Calculated properties

Q: What does PBE+U give for NaCuV$_{2}$O$_{6}$ (space group C2/c)?
A: The cell volume V is 582.8 Å³ and the number of atoms in the cell is 40.

Q: What does DFT (r2SCAN) give for BaCaHfZrO$_{6}$ (space group I-4)?
A: The unit cell volume is 276.1 Å³, the number of formula units Z is 2 and the volume per atom is 13.81 Å³.

Q: What does GFN1-xTB (tight binding) give for In$_{2}$Al$_{2}$BP$_{5}$ (space group Cm)?
A: The unit cell volume is 421.7 Å³, the number of atoms in the cell is 20 and the volume per atom is 21.08 Å³.

Q: What does optB88-vdW give for UO2 (space group Fm-3m)?
A: The cell volume V is 159.4 Å³ and the number of atoms in the cell is 12.

Q: What does DFT-PBE give for CaHgSnSe$_{3}$ (space group P-6)?
A: The unit cell volume (6 atoms) is 209.9 Å³.

Q: What does DFT-PBEsol give for In$_{4}$AlGaP$_{4}$Sb$_{2}$ (space group P1)?
A: The unit cell volume is 314.2 Å³ and the number of atoms in the cell is 12.

Task: estimate the Stillinger-Weber (force field) result for CdZnTe2 (space group P3m1).
Answer: conventional cell volume 124.1 Å³ and number of atoms in the cell 4

Q: What does MACE-MPA-0 (machine-learned potential) give for Fe4Ni3Pt2 (space group Imm2)?
A: The unit cell volume (18 atoms) is 227.8 Å³.

Q: What does hybrid DFT (HSE06) give for Nb11Mo (space group Cmmm)?
A: The cell volume is 421.9 Å³ and the number of atoms in the cell is 24.

Q: What does optB88-vdW give for WSeTe (space group Pm)?
A: The unit cell volume (Z = 2) is 149.0 Å³ and the volume per atom is 24.83 Å³.

Task: estimate the DFT-PBE result for Ba$_{3}$TaHf$_{2}$O$_{9}$ (space group P4/mmm).
Answer: conventional cell volume (Z = 1) 218.7 Å³

Task: estimate the DFT (r2SCAN) result for Ca$_{2}$CoMnSi$_{2}$O$_{10}$ (space group P-1).
Answer: volume of the conventional unit cell (16 atoms) 173.3 Å³